Simulation summary

cubic BiRhS (bismuth rhodium sulfide) (No. 198) | r²SCAN + SOC | VB spin splitting 250 meV | energy separation of the spin-split conduction bands 11 meV